Computed values

Task: estimate the a learned potential, harmonic, on a structure that the potential relaxed and DFT didn't result for LaTc2Ga2B in P4/mmm (at: A).
Answer: lowest Γ-point optical phonon frequency from a machine-learned potential (negative if imaginary) 118 1/cm, ω_max(Γ) (MLIP, no LO-TO splitting) 613 1/cm, lowest cell-doubling zone-boundary phonon frequency (MLIP, imaginary modes shown as negative) 76 1/cm, most negative phonon frequency (MLIP, 0 if no imaginary modes) 0 1/cm, maximum phonon frequency (machine-learning potential) 696 1/cm and average vibrational frequency calculated with a machine-learned force field 233 1/cm

Q: What does DFT (PBE) give for TiWMoAl in F-43m?
A: The near-Fermi-level density of states (DOS, window half-width ≈ 0.2 eV) is 1.019 states/eV per atom and the ⟨vF⟩ is 2.533 10⁵ m/s.

Q: What does r2SCAN+rVV10 give for fluorite CaF2 (biaxially strained by -3% in the (001) plane, cell otherwise fixed)?
A: The directional harmonic mean hole mass ⟨1/mh*⟩⁻¹ is 1.824 mₑ.

Task: estimate the DFT (PBE) result for rhombohedral MgGeN2 in R-3m.
Answer: formation energy per atom -0.33 eV/atom

Task: estimate the hybrid DFT (HSE06) result for tetragonal LiBaNbO4 in I-4.
Answer: calculated lowest direct bandgap 6.58 eV, D_calc 4.30 g cm⁻³ and ΔE vs. competing phases 42 meV atom⁻¹

Q: What does DD-r2SCANH with spin-orbit coupling give for monoclinic Te2S7 in C2?
A: The calculated energy gap is 2.50 eV.

Task: estimate the DFT (PBEsol) result for trigonal Cu2GaAlO4 in P-3m1.
Answer: lowest optical-branch frequency at the BZ center (negative for an imaginary mode) 60.95 1/cm and average electronic part of the relative permittivity 5.787

Task: estimate the DFT (PBEsol) result for rhombohedral SrCP2 in R-3m (remark: doubtful).
Answer: average electronic part of the relative permittivity 8.005 and zero-frequency electronic refractive index (directional average) 2.829

Task: estimate the DFT (PBE) result for the (221) surface of La3Sb in Pm-3m.
Answer: surface energy 0.73 J m-2

Q: What does DFT (PBEsol) give for the (10-11) surface of rhombohedral Bi in R-3m (7.6 Å film) (remark: doubtful)?
A: The near-Fermi-level density of states (DOS, window half-width ≈ 0.2 eV) is 0.181 states/eV per atom.

Q: What does a learned potential, Reuss's bound at 300 K, on a structure that the potential relaxed and DFT didn't give for rhombohedral Dy2Pd3PbBi in R3m?
A: The Reuss-averaged bulk modulus BR at 300 K (ML potential) is 91.8 GPa.

Task: estimate the r2SCAN+rVV10 result for alpha-CsReO4 in I41/amd.
Answer: net spin moment 0.00 Bohr magnetons per atom

Q: What does DFT (r2SCAN) give for B2 LiMg?
A: The bulk resistivity at room temperature is 6.3 uOhm cm.

Q: What does DFT (PBEsol) give for monoclinic Mg6BiAs3 in Cm?
A: The formation energy per atom is -0.49 eV/atom.

Task: estimate the optB86b-vdW result for α-Zr (at 6 GPa).
Answer: lowest optical-branch frequency at the BZ center (negative for an imaginary mode) 62.03 1/cm

Task: estimate the LAK result for tetragonal Ba2MoWO8 in I-4 (remark: doubtful: it includes the strain energy of another functional's geometry).
Answer: formation energy per atom -2.93 eV/atom

Q: What does phonons alone in r2SCAN, at 300 K give for PbNbS2 in P63/mmc?
A: The electronic mean free path ℓ at T = 300 K calculated with r²SCAN is 15.3 nm.

Q: What does DFT-LDA give for marcasite FeS2 (under biaxial strain of -1.5% in the (001) plane) (remark: doubtful)?
A: The directional harmonic mean hole mass ⟨1/mh*⟩⁻¹ is 0.754 mₑ.

Task: estimate the PBEsol+DMFT at 600 K with U = 4.7 eV, J = 0.2 eV and a fixed double counting, paramagnetic result for tetragonal CsTi2AsTe2 in P4/mmm (u: 4.7, j: 0.2, double counting: fixed, kelvin: 600).
Answer: DMFT bandgap Eg in the PM phase 0.0 eV, correlation-induced mass enhancement calculated with DMFT 2.0, DMFT-calculated electronic heat capacity coefficient per f.u. 46.7 mJ/(mol K²), maximum persistent local magnetic moment along one axis in the paramagnetic state (DMFT) 0.7 Bohr magnetons and largest instantaneous local magnetic moment along one axis from DMFT 1.56 Bohr magnetons

Task: estimate the DFT (r2SCAN) result for orthorhombic CaU2O6 in Immm.
Answer: D_calc 8.80 g cm⁻³ and cohesive energy 6.90 eV/atom

Q: What does LDA (VWN) give for cuprite (Cu2O) (under biaxial strain of -1.5% in the (001) plane)?
A: The directional harmonic mean hole mass ⟨1/mh*⟩⁻¹ is 0.364 mₑ.
Experimentally, unstrained Cu2O (Pn-3m) has a hole mass of 0.61 m_e.

Q: What does MACE-MPA-0 (machine-learned potential) give for a neutral Al monovacancy (site 5 of 5) in monoclinic Al5GaAs2Sb4 in C2 (36-site supercell, all Δμ = 0 relative to the elemental phases)?
A: The formation enthalpy is 1.91 eV.

Q: What does PET-OMAD-S (machine-learned potential) give for CsCl-type SiRu?
A: The Hill-averaged Poisson ratio is 0.302, the longitudinal wave speed cL in a polycrystal is 6.783 km/s, the polycrystalline shear wave velocity is 3.610 km/s and the Debye temperature ΘD from the average sound velocity is 520.1 K.

Task: estimate the DFT (PBEsol) result for tetragonal Ti2MoRu in P4/mmm.
Answer: Debye temperature ΘD from the average sound velocity 429.5 K